First-principles data

| Compound | Symmetry | Functional | Result |
|---|---|---|---|
| Ca4SSe2Te | P-4m2 | PBE0 | computed minimum direct band gap 4.369 eV |
| magnesium nickel iridium oxide Mg2NiIrO6 | P21/c | r2SCAN meta-GGA | volume 10 Å³/atom |
| barium manganese uranium oxide BaMnUO6 | P312 | r2SCAN+U | computed smallest direct band-gap energy E_g,dir 2.39 eV; bandgap calculated with spin–orbit coupling (SOC) 1.98 eV |
| iron aluminum nitride FeAlN2 | Pna21 | r2SCAN meta-GGA | volume 11 Å³/atom |